[r²SCAN] CaCuSi in P-6m2: energy above hull = 14 meV/atom, cohesive energy = 3.97 eV/atom, states at Fermi level = 0.46 per eV per atom, unenhanced Sommerfeld coefficient = 3.27 mJ/(mol K²), density = 3.64 g/cm³